Ti2Ta4In3C3 (C2/c) was studied in DFT-r2SCAN, where its energy above hull equals 10 meV/atom, its cohesive energy equals 6.54 eV/atom, its states at Fermi level equals 0.30 per eV per atom, its unenhanced Sommerfeld coefficient equals 8.5 mJ/(mol K²), its density equals 10.86 g/cm³ and its formation energy with spin-orbit coupling equals -0.613 eV/atom.
TlCuBr2F (P4/mmm) was studied in DFT-r2SCAN, where its energy above hull equals 60 meV/atom, its cohesive energy equals 2.92 eV/atom, its states at Fermi level equals 0.26 per eV per atom, its unenhanced Sommerfeld coefficient equals 3.05 mJ/(mol K²), its density equals 6.70 g/cm³ and its formation energy with spin-orbit coupling equals -0.981 eV/atom.
PaTaMn2H6 (R-3m) was studied in DFT-r2SCAN, where its energy above hull equals 18 meV/atom, its cohesive energy equals 3.71 eV/atom, its states at Fermi level equals 0.05 per eV per atom, its unenhanced Sommerfeld coefficient equals 1.3 mJ/(mol K²), its density equals 10.43 g/cm³ and its formation energy with spin-orbit coupling equals -0.234 eV/atom.
Within r2SCAN+U+rVV10, Fe(SO4)2 (C2/m) is found to have an energy above hull of 86 meV/atom, a states at Fermi level of 0.15 per eV per atom, an unenhanced Sommerfeld coefficient of 3.8 mJ/(mol K²) and a density of 3.13 g/cm³.
Within DFT-r2SCAN, Ca3LaRh8 (R3m) is found to have an energy above hull of 4 meV/atom, a cohesive energy of 4.99 eV/atom, a states at Fermi level of 0.91 per eV per atom, an unenhanced Sommerfeld coefficient of 25.8 mJ/(mol K²) and a density of 8.35 g/cm³.
Within DFT-r2SCAN, La2Rh6B (Fm-3m) is found to have an energy above hull of 34 meV/atom, a cohesive energy of 5.81 eV/atom, a states at Fermi level of 0.81 per eV per atom, an unenhanced Sommerfeld coefficient of 17.28 mJ/(mol K²) and a density of 10.33 g/cm³.
Within DFT-r2SCAN, Zr3NiC (Cmcm) is found to have an energy above hull of 24 meV/atom, a cohesive energy of 6.47 eV/atom, a states at Fermi level of 0.61 per eV per atom, an unenhanced Sommerfeld coefficient of 7.15 mJ/(mol K²) and a density of 6.83 g/cm³.
TiCrMn (Amm2) was studied in DFT-r2SCAN, where its energy above hull equals 72 meV/atom, its cohesive energy equals 3.81 eV/atom, its states at Fermi level equals 0.71 per eV per atom, its unenhanced Sommerfeld coefficient equals 5.04 mJ/(mol K²) and its density equals 6.27 g/cm³.
Within DFT-r2SCAN, LaYMg2 (P4/mmm) is found to have an energy above hull of 11 meV/atom, a cohesive energy of 2.98 eV/atom, a states at Fermi level of 1.13 per eV per atom, an unenhanced Sommerfeld coefficient of 10.68 mJ/(mol K²) and a density of 3.88 g/cm³.
Bi9Sb (Cm) was studied in r2SCAN+rVV10, where its energy above hull equals 4 meV/atom, its cohesive energy equals 2.57 eV/atom, its states at Fermi level equals 0.06 per eV per atom, its unenhanced Sommerfeld coefficient equals 1.5 mJ/(mol K²), its density equals 9.47 g/cm³ and its formation energy with spin-orbit coupling equals 0.005 eV/atom.
Within DFT-r2SCAN, Y5Ir3 (P63/mcm) is found to have an energy above hull of 49 meV/atom, a cohesive energy of 6.03 eV/atom, a states at Fermi level of 0.59 per eV per atom, an unenhanced Sommerfeld coefficient of 11.12 mJ/(mol K²), a density of 9.07 g/cm³ and a formation energy with spin-orbit coupling of -0.763 eV/atom.
Within DFT-r2SCAN, ScVCu4Al2 (P4/mmm) is found to have an energy above hull of 70 meV/atom, a cohesive energy of 4.20 eV/atom, a states at Fermi level of 0.36 per eV per atom, an unenhanced Sommerfeld coefficient of 6.72 mJ/(mol K²) and a density of 6.08 g/cm³.
LaCuPF (P4/nmm) was studied in DFT-r2SCAN, where its energy above hull equals 0.0 meV/atom, its cohesive energy equals 5.24 eV/atom, its states at Fermi level equals 0.04 per eV per atom, its unenhanced Sommerfeld coefficient equals 0.40 mJ/(mol K²) and its density equals 6.36 g/cm³.
Sc2CuAl8 (P4/mmm) was studied in DFT-r2SCAN, where its energy above hull equals 34 meV/atom, its cohesive energy equals 4.07 eV/atom, its states at Fermi level equals 0.36 per eV per atom, its unenhanced Sommerfeld coefficient equals 9.5 mJ/(mol K²) and its density equals 3.33 g/cm³.
Mg5Pd4Sn (P4/mmm) was studied in DFT-r2SCAN, where its energy above hull equals 23 meV/atom, its cohesive energy equals 3.42 eV/atom, its states at Fermi level equals 0.33 per eV per atom, its unenhanced Sommerfeld coefficient equals 7.9 mJ/(mol K²), its density equals 6.42 g/cm³ and its formation energy with spin-orbit coupling equals -0.598 eV/atom.
Within DFT-r2SCAN, ScCoCuGa (F-43m) is found to have an energy above hull of 72 meV/atom, a cohesive energy of 4.22 eV/atom, a states at Fermi level of 0.42 per eV per atom, an unenhanced Sommerfeld coefficient of 4.00 mJ/(mol K²) and a density of 6.92 g/cm³.
Within DFT-r2SCAN, AgBi2PdO6 (R3) is found to have an energy above hull of 85 meV/atom, a cohesive energy of 3.63 eV/atom, a states at Fermi level of 0.20 per eV per atom, an unenhanced Sommerfeld coefficient of 4.6 mJ/(mol K²), a density of 8.64 g/cm³ and a formation energy with spin-orbit coupling of -0.679 eV/atom.
VWCrRh9 (R3m) was studied in DFT-r2SCAN, where its energy above hull equals 17 meV/atom, its cohesive energy equals 5.70 eV/atom, its states at Fermi level equals 0.71 per eV per atom, its unenhanced Sommerfeld coefficient equals 20.2 mJ/(mol K²), its density equals 12.24 g/cm³ and its formation energy with spin-orbit coupling equals -0.268 eV/atom.
V2Pd4Cu3 (C2/m) was studied in DFT-r2SCAN, where its energy above hull equals 30 meV/atom, its cohesive energy equals 4.34 eV/atom, its states at Fermi level equals 0.63 per eV per atom, its unenhanced Sommerfeld coefficient equals 13.41 mJ/(mol K²) and its density equals 9.77 g/cm³.
Ca6Zn5In (Cmmm) was studied in DFT-r2SCAN, where its energy above hull equals 41 meV/atom, its cohesive energy equals 2.14 eV/atom, its states at Fermi level equals 0.60 per eV per atom, its unenhanced Sommerfeld coefficient equals 16.8 mJ/(mol K²) and its density equals 3.76 g/cm³.
BaSrBiF2 (I4mm) was studied in r2SCAN+rVV10, where its energy above hull equals 40 meV/atom, its cohesive energy equals 4.67 eV/atom, its states at Fermi level equals 0.16 per eV per atom, its unenhanced Sommerfeld coefficient equals 1.90 mJ/(mol K²), its density equals 6.16 g/cm³ and its formation energy with spin-orbit coupling equals -2.985 eV/atom.
La5GeBi2 (Pnma) was studied in r2SCAN+rVV10, where its energy above hull equals 0.0 meV/atom, its cohesive energy equals 4.78 eV/atom, its states at Fermi level equals 0.62 per eV per atom, its unenhanced Sommerfeld coefficient equals 11.76 mJ/(mol K²), its density equals 7.51 g/cm³ and its formation energy with spin-orbit coupling equals -0.982 eV/atom.
Ni4AuZn3 (Pmma) was studied in DFT-r2SCAN, where its energy above hull equals 45 meV/atom, its cohesive energy equals 3.46 eV/atom, its states at Fermi level equals 0.45 per eV per atom, its unenhanced Sommerfeld coefficient equals 8.56 mJ/(mol K²), its density equals 10.65 g/cm³ and its formation energy with spin-orbit coupling equals -0.158 eV/atom.
La3Mg4Pd4 (Immm) was studied in DFT-r2SCAN, where its energy above hull equals 18 meV/atom, its cohesive energy equals 3.84 eV/atom, its states at Fermi level equals 0.57 per eV per atom, its unenhanced Sommerfeld coefficient equals 14.7 mJ/(mol K²) and its density equals 6.20 g/cm³.
Within DFT-r2SCAN, Ag3Zn3Al2 (C2/m) is found to have an energy above hull of 58 meV/atom, a cohesive energy of 2.51 eV/atom, a states at Fermi level of 0.23 per eV per atom, an unenhanced Sommerfeld coefficient of 4.24 mJ/(mol K²) and a density of 7.47 g/cm³.
Ba3MgIr2O9 (P-3m1) was studied in DFT-r2SCAN, where its energy above hull equals 9 meV/atom, its cohesive energy equals 5.32 eV/atom, its states at Fermi level equals 0.17 per eV per atom, its unenhanced Sommerfeld coefficient equals 6.1 mJ/(mol K²), its density equals 8.12 g/cm³ and its formation energy with spin-orbit coupling equals -2.158 eV/atom.
CaPd2GaGe (P4/nmm) was studied in DFT-r2SCAN, where its energy above hull equals 26 meV/atom, its cohesive energy equals 4.15 eV/atom, its states at Fermi level equals 0.52 per eV per atom, its unenhanced Sommerfeld coefficient equals 6.10 mJ/(mol K²) and its density equals 7.01 g/cm³.
Y2AgGe2 (P4/mbm) was studied in DFT-r2SCAN, where its energy above hull equals 47 meV/atom, its cohesive energy equals 4.55 eV/atom, its states at Fermi level equals 0.48 per eV per atom, its unenhanced Sommerfeld coefficient equals 5.70 mJ/(mol K²) and its density equals 6.59 g/cm³.
Ca8Au2N3 (C2/m) was studied in DFT-r2SCAN, where its energy above hull equals 61 meV/atom, its cohesive energy equals 3.74 eV/atom, its states at Fermi level equals 0.29 per eV per atom, its unenhanced Sommerfeld coefficient equals 8.8 mJ/(mol K²), its density equals 4.01 g/cm³ and its formation energy with spin-orbit coupling equals -0.825 eV/atom.
AgPdV2S4 (P-3m1) was studied in DFT-r2SCAN, where its energy above hull equals 78 meV/atom, its cohesive energy equals 4.33 eV/atom, its states at Fermi level equals 0.44 per eV per atom, its unenhanced Sommerfeld coefficient equals 8.32 mJ/(mol K²) and its density equals 5.54 g/cm³.
Within DFT-r2SCAN, YRhPtAu (Pmmm) is found to have an energy above hull of 11 meV/atom, a cohesive energy of 5.48 eV/atom, a states at Fermi level of 0.59 per eV per atom, an unenhanced Sommerfeld coefficient of 5.56 mJ/(mol K²), a density of 13.9 g/cm³ and a formation energy with spin-orbit coupling of -0.802 eV/atom.
UPdGa5 (P4/mmm) was studied in DFT-r2SCAN, where its energy above hull equals 0.0 meV/atom, its cohesive energy equals 3.85 eV/atom, its states at Fermi level equals 0.42 per eV per atom, its unenhanced Sommerfeld coefficient equals 7.00 mJ/(mol K²), its density equals 8.95 g/cm³ and its formation energy with spin-orbit coupling equals -0.459 eV/atom.